{"compound": "gallium vanadate", "space_group": "Cmmm", "method": "MACE-MPA-0 (machine-learned potential)", "unit cell volume (12 atoms) [Å³]": 123.8}
{"compound": "CuBO2", "space_group": "I-42d", "method": "DFT-LDA", "unit-cell volume (Z = 4) [Å³]": 124.7}
{"compound": "CsCl-type barium telluride", "method": "r2SCAN meta-GGA", "conventional cell volume (Z = 1) [Å³]": 76.32, "volume per atom [Å³]": 38.16}
{"compound": "Li2TlCl3", "space_group": "P-4m2", "method": "HISS", "volume of the unit cell [Å³]": 138.6, "number of atoms in the cell": 6}